tetragonal BaMgBiSb (I4/mmm) was studied in r2SCAN+rVV10, where its spectral position of the reflectivity minimum equals 700 nm and its dip reflectance equals 19 %. Within HSE06, the point defect Zr_{La} in orthorhombic perovskite lanthanum yttriate (remark: further charges may be stable) is found to have an E(+/-) - E_VBM of 4.94 eV, an E_CBM - E(+/-) of 1.39 eV, an E(-/2-) - E_VBM of 5.21 eV, an E_CBM - E(-/2-) of 1.12 eV, an E(2-/3-) - E_VBM of 5.46 eV and an E_CBM - E(2-/3-) of 0.88 eV. Mn4SnO8 (C2/m) was studied in HSE06, where its largest absolute integrated magnetization in any Mn atomic sphere equals 3.35 Bohr magnetons. a monoclinic ZrTe3(001)/cubic GaAs(110) stack was studied in r2SCAN+rVV10 (remark: this method failed a lab check: work of separation), where its W_sep equals 0.407 J/m².